Calculated properties

formula  space group  system  functional  remark  formation energy per atom [eV per atom]  measured
hexagonal GST-225  P-3m1, #164  -  r²SCAN+rVV10  -  -0.1  formation enthalpy = -96.16 kJ/mol (layered tetradymite-like, 298 K, silver-saturated, extrapolated from 455-505 K, EMF of galvanic cells)
W<sub>5</sub>Nb<sub>2</sub>  R-3m, #166  -  mBEEF  doubtful: it includes the strain energy of another functional's geometry  -0.1  -
Y<sub>2</sub>Mo<sub>0.75</sub>Ti<sub>1.25</sub>O<sub>7</sub>  I4<sub>1</sub>/a, #88  configurationally random alloy  r²SCAN+U  -  -3.4  -
Th<sub>3</sub>Ca<sub>2</sub>BAs<sub>3</sub>  P6<sub>3</sub>/mcm, #193  -  DFT (r2SCAN)  -  -1.0  -
HfNCl  R-3m  -  r²SCAN+rVV10+SOC  doubtful: it relaxed to a cell whose proportions differ from the given one's by over 8%  -2.2  -
Cd4SiSe6  Cc  -  r²SCAN+rVV10  -  -0.7  -
Ca<sub>2</sub>SiSe<sub>4</sub>  Ama2, #40  -  PET-OMat-S (machine-learned potential)  -  -1.3  -
AgNbHf  P4/nmm, #129  -  DFT-PBEsol  -  -0.1  -
ZrTl<sub>2</sub>Br<sub>4</sub>Cl<sub>2</sub>  C2/m, #12  -  r²SCAN+rVV10  -  -1.5  -
Cu<sub>2</sub>SrBaGe<sub>2</sub>  P-3m1, #164  -  DFT (r2SCAN)  -  -0.4  -
BiInAu<sub>2</sub>Ni  P3m1, #156  -  DFT-PBEsol  -  0.1  -
Np<sub>3</sub>PS<sub>2</sub>  Immm, #71  -  DFT (r2SCAN)  -  -1.9  -
Sn<sub>8</sub>Ni<sub>3</sub>La<sub>4</sub>  Pmm2, #25  -  r²SCAN+rVV10  -  -0.7  -
ZnPSe2S  P-1  -  MACE-MPA-0+D3(BJ) (machine-learned potential)  -  -0.4  -
Rh<sub>2</sub>OS<sub>2</sub>  P2<sub>1</sub>/c, #14  -  r²SCAN+rVV10  -  -0.6  -
Ni<sub>15</sub>Fe<sub>4</sub>Si  P4/mmm, #123  -  DFT (r2SCAN)  -  -0.2  -
HfLi<sub>2</sub>K<sub>2</sub>Te<sub>4</sub>  C2/m, #12  -  DFT (r2SCAN)  -  -1.2  -
PtPd<sub>3</sub>Ba<sub>4</sub>Te<sub>4</sub>  C2, #5  -  SevenNet-l3i5 (machine-learned potential)  -  -1.2  -
C<sub>8</sub>H<sub>8</sub>BrNTe<sub>2</sub>  P2<sub>1</sub>, #4  -  MACE-MPA-0 (machine-learned potential)  doubtful: it includes the strain energy of another functional's geometry  0.0  -
InZnTi<sub>4</sub>N<sub>2</sub>  P-6m2, #187  -  TM  -  -1.1  -
Al<sub>3</sub>NiCoIrZr<sub>3</sub>  P-6, #174  -  TPSS  -  -0.7  -
MnTlF<sub>6</sub>  P-1, #2  -  r²SCAN+U  -  -2.4  -
Mo<sub>5</sub>Ge<sub>3</sub>  P6<sub>3</sub>/mcm, #193  -  BEEF-vdW  -  0.0  -
AuK<sub>2</sub>Cs<sub>3</sub>Sb<sub>2</sub>  R-3m, #166  -  r²SCAN+rVV10  -  -0.6  -